Computed values

compound; symmetry; theory; result
TaCoIr2; I-4m2; HSE12s; "unit-cell volume 110.8 Å³; number of atoms in the cell 8; volume per atom 13.85 Å³"
USeS; P4/nmm; r2SCAN meta-GGA; unit-cell volume (6 atoms) 136.9 Å³